Task: estimate the r2SCANh result for MoZr<sub>7</sub>Pb<sub>8</sub>O<sub>24</sub> (Pm-3m) (remark: with spin-orbit coupling).
Answer: energy relative to competing phases 135 meV per atom